DFT results

Crystal	Space group	System	Functional	Remark	Result
K2CuCrS4	Fddd	-	r2SCAN + SOC	-	spin contribution to the magnetization 0.06 T
RaFeIO$_{6}$	P312, trigonal	-	DFT (r2SCAN)	-	size of the I NMR quadrupolar coupling C$_{Q}$ 4.28 MHz; max. NQR freq. (I) 1.28 MHz; electric field gradient (EFG) V$_{zz}$ at oxygen nuclei 13.2 ×10²¹ V/m²; η of the EFG at O 0.20; size of the O NMR quadrupolar coupling C$_{Q}$ 8.16 MHz; max. NQR freq. (O) 2.43 MHz
amorphous ZnSnO (atomic ratio Zn:Sn:O = 20:20:60)	-	Y substitutional on Sn, mean value for the sites sampled	hybrid DFT (HSE06)	this method missed its lab check; a learned potential made the glass	vertical CTL (0 → -1) vs. VBM 2.52 eV; energy separation from the vertical 0 → -1 level up to the conduction band edge 0.01 eV
Ti$_{6}$WZn$_{5}$	Cmmm, orthorhombic	-	DFT (r2SCAN)	-	absolute value of the spin moment μ$_{S}$ at the Ti site (SOC included) 0.15 Bohr magnetons
RuTi3CN	Amm2	-	SOGGA	-	electronic density of states near the Fermi level (within about 0.2 eV) 0.736 states/eV per atom
Sr$_{2}$AlGeP	P2$_{1}$/m, monoclinic	at T = 300 K	r2SCAN+rVV10	-	median mean free path of heat carriers 23 nm; median phonon group velocity (heat-carrying modes) 2.2 km s⁻¹; median heat-carrier lifetime 10 ps
C$_{3}$H$_{5}$KO$_{4}$	P2$_{1}$/c, monoclinic	-	r2SCAN+rVV10	-	avg. Bader charge (K) 0.89 e; avg. Bader charge (H) 0.27 e; avg. Bader charge (C) 0.92 e; avg. Bader charge (O) -1.25 e
LuWO$_{4}$	Cmmm, orthorhombic	-	PET-OMAD-S (machine-learned potential)	doubtful: it relaxed to a cell whose proportions differ from the given one's by over 8%	Hill shear modulus 54.70 GPa; Young's modulus E in the Hill approximation 148.1 GPa; ν$_{VRH}$ 0.354; longitudinal wave velocity of the polycrystalline aggregate 5.109 km s⁻¹; polycrystalline shear wave velocity 2.430 km s⁻¹; Θ$_{D}$ (elastic) 349.5 K
SrIn$_{2}$	Imma, orthorhombic	-	PBEsol+SOC	-	electronic density of states near the Fermi level (within about 0.4 eV) 0.417 states/eV per atom
Ra$_{2}$SrOsO$_{6}$	Fm$\bar{3}$m, cubic	-	DFT (r2SCAN)	-	formation energy from the elements -2.40 eV/atom
Hf$_{3}$NbCN$_{2}$	I4mm, tetragonal	W substitutional on Hf (4-fold site), substituted fraction x = 1/15	HISS	-	electronic density of states near the Fermi level (within about 0.4 eV) 0.301 states/eV per atom
La$_{3}$Pt$_{4}$Si$_{2}$	C2/m, monoclinic	-	DFT (r2SCAN)	-	elastic modulus c$_{46}$ -7.0 GPa
alpha-TeVO$_{4}$	-	Ta substitutional on vanadium, substituted fraction x = 1/8	hybrid DFT (HSE06)	-	energy of substitution -1.19 eV
C$_{22}$H$_{18}$N$_{4}$O$_{4}$	P$\bar{1}$, triclinic	-	r2SCAN+rVV10 shifted to the HSE06 gap	-	n$_{∞}$ 1.93; optical dielectric constant 3.73; n(589 nm) 2.04; long-wavelength Δn 0.539; refractive-index anisotropy at 589 nm 0.614; photon energy at which the direct absorption coefficient reaches 1 μm⁻¹ 2.78 eV
ordered Mg$_{0.2}$Hg$_{0.8}$S	P3m1, trigonal	-	r2SCAN+rVV10	-	elastic modulus c$_{11}$ 80.9 GPa; elastic modulus c$_{12}$ 54.0 GPa; elastic modulus c$_{13}$ 46.9 GPa; elastic modulus c$_{33}$ 93.4 GPa; elastic modulus c$_{44}$ 12.0 GPa; elastic modulus c$_{14}$ 0.0 GPa
Ga$_{2}$Al$_{4}$N$_{3}$As$_{3}$	Cm, monoclinic	-	N12	-	electronic density of states near the Fermi level (within about 0.4 eV) 0.099 states/eV per atom
HfGeTe	P4/nmm, tetragonal	-	DFT (r2SCAN)	-	bulk modulus 41 GPa
Tl$_{2}$O (0001) [R$\bar{3}$m]/MgF$_{2}$ (100) [P4$_{2}$/mnm] interface	-	-	r2SCAN+rVV10 with HSE06 band edges	-	valence band lineup (Tl$_{2}$O measured from MgF$_{2}$) 6.25 eV; conduction band lineup (Tl$_{2}$O measured from MgF$_{2}$) -2.42 eV
MnSbSe4	P2/m	-	r2SCAN + SOC	-	spin contribution to the magnetization 0.22 T
Ta$_{2}$AlC (0001) [P6$_{3}$/mmc]/MgSiAs$_{2}$ (110) [I$\bar{4}$2d] junction	-	-	r2SCAN+rVV10	-	shortest interatomic distance across the interface 2.49 Å; interface dipole potential 0.946 eV
L11 PdPt	-	(01$\bar{1}$2) surface plane	r2SCAN+rVV10	-	work function Φ 5.54 eV
Hf3ZrO8	P1	-	DFT (r2SCAN)	doubtful	directionally averaged hole effective mass (harmonic mean) 2.697 m_0
ordered Ba$_{0.25}$Sr$_{0.75}$O	Cmmm, orthorhombic	at T = 300 K	DFT (r2SCAN)	-	lattice thermal conductivity 4.2 W/(m·K); lattice thermal conductivity without isotope scattering 4.2 W/(m·K); κ$_{L}$ at 100 nm grain size 2.8 W/(m·K); lattice thermal diffusivity (D$_{lat}$) 2.0 mm²/s; volumetric specific heat at constant volume 2.07 MJ/(m³ K); C$_{v}$-weighted anharmonic phonon linewidth as % of frequency 4.3
La$_{2}$Pt$_{15}$Au$_{2}$	R$\bar{3}$m, rhombohedral	-	DFT (r2SCAN)	-	avg. Bader charge (La) 1.82 e; avg. Bader charge (Pt) -0.24 e; avg. Bader charge (Au) -0.02 e
La$_{2}$Ir$_{2}$Al	Immm, orthorhombic	-	DFT (r2SCAN)	-	elastic modulus c$_{44}$ 13.0 GPa; elastic modulus c$_{55}$ 19.6 GPa; elastic modulus c$_{66}$ 30.8 GPa
β-yttrium sulfide fluoride	-	holes	HSE06 + SOC	-	thermoelectric power (TEP) at 900 K with doping of 1e+18 per cubic centimetre 688 μV/K; thermoelectric power (TEP) at 900 K with doping of 1e+19 per cubic centimetre 490 μV/K; thermoelectric power (TEP) at 900 K with doping of 1e+20 per cubic centimetre 296 μV/K; thermoelectric power (TEP) at 900 K with doping of 1e+21 per cubic centimetre 120 μV/K
FeCrO2F2	Pmm2	-	r2SCAN+U+rVV10	-	density-of-states mass m$_{d}$* for holes 8.3 m_0; N$_{v}$ at 300 K 6e+20 per cm³; energy separation to the next valence band of the same spin 0.15 eV
ZrTa$_{2}$SiC$_{2}$	P6$_{3}$mc, hexagonal	-	r2SCAN-L	doubtful: it includes the strain energy of another functional's geometry	formation energy from the elements -0.68 eV/atom
4H hexagonal perovskite BaCrO$_{3}$	-	-	hybrid DFT (HSE06)	-	maximum absolute local magnetic moment on Cr (atomic-sphere integration) 1.73 Bohr magnetons
Ce$_{5}$CuSn$_{3}$	P6$_{3}$/mcm, hexagonal	-	DFT (r2SCAN)	-	theoretical band-gap energy (incl. SOC) 0.00 eV
Sr2Pt3AuSi4	P-4m2	(100) surface, ending in SrPt2Si2 over SrPtAuSi2 and, on the other side, ending in SrPtAuSi2 over SrPt2Si2	DFT (r2SCAN)	-	average surface energy 1.06 J m⁻²; mean direction-averaged surface stress (tensile positive) 1.9 N/m
La$_{3}$Ni$_{4}$Si$_{4}$	Immm, orthorhombic	-	DFT (r2SCAN)	-	bulk modulus 109 GPa